Ba₂TaN₃ in Cmcm, No. 63 was studied in r2SCAN, where its unit cell volume (Z = 4) equals 506.6 Å³ and its volume per atom equals 21.11 Å³.
Within PET-OMat-S+D3(BJ) (machine-learned potential), MgZn2SeTe2 in Imm2 is found to have a unit cell volume of 331.2 Å³ and a number of atoms in the cell of 12.
Within optB88-vdW, cadmium dichloride in R3̄m, No. 166 is found to have a unit cell volume (hexagonal axes) of 228.1 Å³ and a number of atoms in the cell of 9.
Mo₃As in Pm3̄n, No. 223 was studied in PET-OMat-S (machine-learned potential), where its unit cell volume equals 121.7 Å³ and its number of formula units Z equals 2.
Within PBEsol, Ti₃Mo₂Al in P4/mmm, No. 123 is found to have a unit cell volume (Z = 1) of 93.67 Å³.
Within PBE, Zr₂Sn in P4/nmm, No. 129 is found to have a unit cell volume (6 atoms) of 138.7 Å³.
Cs₂CdGe₃Se₈ in P2₁2₁2₁, No. 19 was studied in PBE+D3, where its unit cell volume (56 atoms) equals 1724 Å³.
Within r2SCAN, Y2ScP2 in P4/mbm is found to have a unit cell volume of 211.9 Å³, a number of formula units Z of 2 and a volume per atom of 21.19 Å³.
BaIn3 in Pm-3m was studied in PET-MAD-S 1.6 (machine-learned potential), where its unit cell volume (Z = 1) equals 124.4 Å³.
Mg3Mn3Se2Te4 in P3m1 was studied in PBEsol, where its unit cell volume (12 atoms) equals 353.5 Å³ and its volume per atom equals 29.46 Å³.
Within SevenNet-0+D3(BJ) (machine-learned potential), NaFeO2 in C2/m is found to have a unit cell volume (Z = 2) of 85.80 Å³.
Within r2SCAN+rVV10, scheelite-type LiBiF₄ is found to have a unit cell volume of 307.2 Å³ and a number of formula units Z of 4.
Within r2SCAN, Hf2ZrNbO8 in R3m is found to have a unit cell volume (hexagonal axes) of 385.6 Å³ and a number of formula units Z of 3.
Within HSEsol, Cs₂MgPt₂Se₄ in Fmmm, No. 69 is found to have a unit cell volume (Z = 4) of 1077 Å³ and a volume per atom of 29.93 Å³.
Within PBE+D3(BJ), rhombohedral dibismuth triselenide in R3̄m, No. 166 is found to have a unit cell volume (hexagonal axes) of 421.4 Å³, a number of formula units Z of 3 and a volume per atom of 28.09 Å³.
Within LDA, antifluorite dipotassium telluride is found to have a unit cell volume (12 atoms) of 504.6 Å³.